r2SCAN + SOC run on ZnSnSbP (Cc, No. 9) (remark: The undoped crystal's own electrons and holes change the coefficient by 10 μV/K or more up to 10¹⁸ per cm³ at 600 K and up to 10¹⁹ at 900 K, and the second set's often at heavier doping and lower temperature too. Those values hang on the gap, and on giving electrons and holes the same relaxation time. r2SCAN usually makes a gap too narrow. HSE06 gives these bands a gap of 0.91 eV) finished: undoped conductivity over relaxation time (best conducting, 300 K) = 5.1e-05 ×10¹⁸ per Ω m s, undoped conductivity over relaxation time (best conducting, 600 K) = 0.031 ×10¹⁸ per Ω m s, undoped conductivity over relaxation time (best conducting, 900 K) = 0.37 ×10¹⁸ per Ω m s, undoped conductivity over relaxation time (second, 300 K) = 2.5e-05 ×10¹⁸ per Ω m s, undoped conductivity over relaxation time (second, 600 K) = 0.016 ×10¹⁸ per Ω m s, undoped conductivity over relaxation time (second, 900 K) = 0.20 ×10¹⁸ per Ω m s
r2SCAN+rVV10 run on KLaTeS (R3m, No. 160) finished: mean Bader basin volume (K) = 22.1 Å³, mean Bader basin volume (La) = 22.8 Å³, mean Bader basin volume (Te) = 49.9 Å³, mean Bader basin volume (S) = 38.0 Å³
HSE06 run on Cd2Hg2ZnS5 (I-4m2, No. 119), -1.5% biaxial strain parallel to (001), zero out-of-plane strain finished: lowest optical phonon at the zone centre (negative if imaginary) = 27.66 cm⁻¹
r2SCAN run on HfZn2 (P-62m, No. 189) finished: nearest neighbours (Zn–Zn) = 2.51 Å, nearest neighbours (Hf–Zn) = 2.78 Å
r2SCAN run on Tl3ThF7 (Cmcm, No. 63) finished: highest polar longitudinal frequency = 473 cm-1
r2SCAN run on Hf3Ru4Ga (Pmmm) finished: elastic constant (C11) = 379 GPa, elastic constant (C12) = 133 GPa, elastic constant (C13) = 131 GPa, elastic constant (C22) = 324 GPa, elastic constant (C23) = 175 GPa, elastic constant (C33) = 329 GPa
r2SCAN+rVV10 run on PbTe3 (I4/mmm, No. 139) finished: electrons per atom (filled shells, Pb 6s) = 1.9, band centre from the Fermi level (filled shells, Pb 6s) = -7.99 eV, electrons per atom (filled shells, Pb 6p) = 1.9, electrons per atom (filled shells, Te 5s) = 1.9, band centre from the Fermi level (filled shells, Te 5s) = -11.39 eV, electrons per atom (filled shells, Te 5p) = 4.1
r2SCAN run on Ba2AuP (R-3m, No. 166) finished: lattice constant a = 4.707 Å, lattice constant c = 23.02 Å
r2SCAN run on Sc5SeS4 (R-3m, No. 166) finished: mean phonon frequency (Sc) = 172 cm-1, mean phonon frequency (Se) = 155 cm-1, mean phonon frequency (S) = 273 cm-1
HSE06 + SOC run on CdGa4As4S (R3m, No. 160), holes in the valence band finished: Seebeck coefficient at 600 K (doping 1e+18 per cm³) = 478 μV/K, Seebeck coefficient at 600 K (doping 1e+19 per cm³) = 286 μV/K, Seebeck coefficient at 600 K (doping 1e+20 per cm³) = 137 μV/K, Seebeck coefficient at 600 K (doping 1e+21 per cm³) = 59 μV/K
r2SCAN + SOC run on Ga4SnSb2Se (I-42m, No. 121) (remark: The undoped crystal's own electrons and holes change the coefficient by 10 μV/K or more up to 10¹⁹ per cm³ at 600 K and up to 10¹⁹ at 900 K, and the second set's often at heavier doping and lower temperature too. Those values, of which some even have their sign reversed, hang on the gap, and on giving electrons and holes the same relaxation time. r2SCAN usually makes a gap too narrow. HSE06 gives these bands a gap of 0.59 eV) finished: undoped conductivity over relaxation time (300 K) = 0.0079 ×10¹⁸ per Ω m s, undoped conductivity over relaxation time (600 K) = 0.23 ×10¹⁸ per Ω m s, undoped conductivity over relaxation time (900 K) = 1.1 ×10¹⁸ per Ω m s
G0W0+BSE run on MgO (Fm-3m) finished: binding energy of the lowest direct exciton = 0.624 eV, energy of the lowest bright exciton = 7.338 eV, refractive index at 589 nm with excitons = 1.732; vs experiment: exciton binding energy = 80 meV, refractive index = 1.74 (at 589 nm)
r2SCAN run on TlGaCr2O8 (P-3m1, No. 164) finished: electron mass (in the ab plane) = 5.0 m_e, electron mass (along c) = 5.3 m_e
GFN1-xTB (tight binding) run on Ga3AlN4 (R3m) (remark: without LO-TO splitting) finished: highest zone-center phonon = 526 cm⁻¹
r2SCAN run on Ca2CoPt3Ge4 (P-4m2) finished: field gradient Vzz (Ca) = 0.85 ×10²¹ V/m², field gradient's asymmetry (Ca) = 0.02, quadrupole coupling size (Ca) = 0.843 MHz, highest NQR line (Ca) = 0.181 MHz, field gradient's asymmetry (Co) = 0.06
HSE06 + SOC run on cotunnite (PbCl2) (Pnma), holes finished: Seebeck coefficient at 600 K (doping 1e+18 per cm³) = 758 μV/K, Seebeck coefficient at 600 K (doping 1e+19 per cm³) = 560 μV/K, Seebeck coefficient at 600 K (doping 1e+20 per cm³) = 364 μV/K, Seebeck coefficient at 600 K (doping 1e+21 per cm³) = 180 μV/K
r2SCAN + SOC run on Ti3Ni4Bi2Sb2 (I-42m, No. 121), electrons as charge carriers (remark: The undoped crystal's own electrons and holes change the coefficient by 10 μV/K or more up to 10¹⁹ per cm³ at 600 K and up to 10²⁰ at 900 K, and the second set's often at heavier doping and lower temperature too. Those values hang on the gap, and on giving electrons and holes the same relaxation time. HSE06 gives these bands a gap of 0.63 eV) finished: Seebeck coefficient at 600 K (doping 1e+18 per cm³) = -247 μV/K, Seebeck coefficient at 600 K (doping 1e+19 per cm³) = -492 μV/K, Seebeck coefficient at 600 K (doping 1e+20 per cm³) = -313 μV/K, Seebeck coefficient at 600 K (doping 1e+21 per cm³) = -142 μV/K
G₀W₀@r2SCAN (with r2SCAN's spin-orbit coupling added) run on Ir7As5Te2Se9 (P1, No. 1) finished: calculated least direct gap by G0W0 with spin-orbit coupling = 1.07 eV, calculated excess of the least direct gap over the band gap by G0W0 with spin-orbit coupling = 0.17 eV
r2SCAN run on Co4SnSb12(110) slab (Im-3, No. 204), half a plane of Co2Sb2 termination above 2 Sb finished: outer atoms move out from slab middle (Sb) = 0.12 Å, outer atoms move out from slab middle (Co) = -1.18 Å
r2SCAN run on AgGaAl5 (P4/mmm, No. 123) finished: interband ε2 (3 eV) = 9.7, interband ε2 (5 eV) = 1.9
a photodiode's simulation (drift-diffusion, with HSE06's gap and AMSET on r2SCAN's bands) run on YAlO3 (yttrium orthoaluminate) (P63cm, No. 185), wavelength: 193, thickness: 2000, diameter: 50, bias: 3, gap: HSE06, bands: semilocal finished: photodiode bandwidth = 9.26 GHz, quantum efficiency at 193 nm = 100 %, bandwidth-efficiency product = 9.26 GHz, saturation current density = 948.3 A/cm²
BEEF-vdW, with its ensemble's spread run on AlB2-type magnesium diboride finished: formation energy = -0.12 eV per atom; vs experiment: formation enthalpy = -0.192 eV/atom (298 K)
rev-vdW-DF2 run on Nb2Rh (Fmmm, No. 69) finished: lowest optical phonon at the zone centre (negative if imaginary) = 98.44 cm⁻¹
r2SCAN run on GdAu2O4 (C2/c, No. 15) finished: distance to the next valence band of its spin = 0.00 eV
r2SCAN+rVV10 run on La2PTe (R3m, No. 160) finished: band centre from the Fermi level (filled shells, Te 5s) = -11.47 eV, electrons per atom (filled shells, Te 5p) = 4.5, band centre from the Fermi level (filled shells, Te 5p) = -3.12 eV
PBEsol run on NaAg2AlCl6 (R3, No. 146) finished: density = 3.632 g/cm³, mean distance to the nearest neighbour = 2.422 Å, lattice constant a = 6.602 Å, lattice constant c = 17.38 Å, mean distance from the Al site to its 6 nearest neighbours = 2.336 Å
r2SCAN run on Y2Rh3Ga9 (Cmcm, No. 63) finished: field gradient Vzz (Y) = 0.70 ×10²¹ V/m², field gradient's asymmetry (Y) = 0.33
r2SCAN run on MnRuIrSi (F-43m, No. 216) finished: formation energy = -0.58 eV per atom
PBEsol+DMFT at 600 K run on TiV2O4 (Cmmm, No. 65), double counting: following, bands: pbesol, kelvin: 600 finished: magnetic ions' share of the states at the poorer edge of the gap by DMFT, taken as 0 if there is no gap or a wide band sets it = 35 %
r2SCAN run on Ba3V2O3S4(11-20) slab (P63, No. 173), Ba termination above S finished: surface energy = 0.55 J/m²
PBEsol run on CsHgGaF6 (P312), +1.5% shear strain between [11-20] and [1-100] finished: energy relative to the unstrained cell = 0.126 meV/atom, shear stress = 0.120 GPa
r2SCAN run on NaLiCaCl4 (Imma, No. 74) finished: r2SCAN gap without the coupling = 6.06 eV